Calculated properties

- PbCdO<sub>3</sub> (Pnma), negative charge carriers (e⁻): r2SCAN + spin-orbit coupling (remark: The undoped crystal's own electrons and holes change the coefficient by 10 μV/K or more up to 10¹⁸ per cm³ at 300 K, up to 10¹⁹ at 600 K and up to 10¹⁹ at 900 K, and the second set's often at heavier doping and lower temperature too. Those values hang on the gap, and on giving electrons and holes the same relaxation time. r2SCAN usually makes a gap too narrow) Seebeck coefficient at 300 K and a carrier concentration of 1e+18 cm⁻³ -206 μV K⁻¹, Seebeck coefficient at 300 K and a carrier concentration of 1e+19 cm⁻³ -82 μV K⁻¹, Seebeck coefficient at 300 K and a carrier concentration of 1e+20 cm⁻³ -24 μV K⁻¹
- Na3Ga(HPO4)(PO4)(OH) (C2/m), electrons: HSE06 + spin-orbit coupling Seebeck coefficient at 300 K and a carrier concentration of 1e+18 cm⁻³ -402 μV K⁻¹, Seebeck coefficient at 300 K and a carrier concentration of 1e+19 cm⁻³ -212 μV K⁻¹, Seebeck coefficient at 300 K and a carrier concentration of 1e+20 cm⁻³ -68 μV K⁻¹